Calculated properties

[r²SCAN] Pd6Al2B [#225]: average volume of palladium atoms by Bader partitioning = 17.2 Å3, average volume of aluminum atoms by Bader partitioning = 9.0 Å3, average volume of boron atoms by Bader partitioning = 5.2 Å3
[PBEsol] La2PdCu [#38]: bulk resistivity at room temperature = 65.6 uOhm cm
[HSE06 with spin–orbit coupling] half-Heusler LuNiBi [#216], conduction electrons: thermopower at room temperature for a doping level of 1e+18 cm⁻³ = -32 uV/K, thermopower at room temperature for a doping level of 1e+19 cm⁻³ = -219 uV/K, thermopower at room temperature for a doping level of 1e+20 cm⁻³ = -184 uV/K, thermopower at room temperature for a doping level of 1e+21 cm⁻³ = -43 uV/K
[r²SCAN] C12H24Br2CaN6O7 [#5] (remark: signs depend on the cell's orientation): SHG tensor component d22 = 0.58 pm/V, SHG tensor component d16 = -0.40 pm/V, SHG tensor component d23 = -0.09 pm/V, SHG tensor component d14 = 0.03 pm/V
[r²SCAN] YAu2Al3 [#191]: DOS at the Fermi level (SOC included) = 0.25 per eV per atom
[r²SCAN+U] Mn3CrO6 [#1]: antiferromagnetic ordering temperature = 174 K, mean-field estimate of the ordering temperature = 273 K, Curie–Weiss temperature = 118 K, energy span of the magnon dispersion = 72 meV
[r²SCAN+rVV10] WO3(001) on a NdSF(001) substrate: interface separation energy = 0.713 J/m², shortest film–substrate distance = 2.29 Å
[r²SCAN] Ga3PSe3 [#31], at T = 600 K: median mean free path (MFP) of heat-conducting phonons = 31 nm, median v_g of heat-carrying phonons = 2.0 km s⁻¹, median lifetime of heat-carrying phonons = 15 ps
[r²SCAN] KY2FeO6 [R-3]: lowest zone-center optical phonon frequency (negative if imaginary) = 103.5 cm^-1
[r²SCAN+rVV10 shifted to the HSE06 gap] In2VTe4 [P-3m1]: calculated absorption onset energy minus bandgap = 0.06 eV, direct absorption onset at α = 10 μm⁻¹ = 2.41 eV, direct optical absorption coefficient α at λ = 589 nm = 6.9 per μm, ideal PCE at 0.5 μm absorber thickness (direct transitions only) = 30.7 %
[r²SCAN] SrMgAg4Sn2 [#166]: real part of the dielectric function at 633 nm = -1.3, imaginary part of the dielectric function at 633 nm = 22
[r²SCAN+U] Tl2MnF4 [I4/mmm]: largest sphere-integrated spin magnetisation = 4.23 Bohr magnetons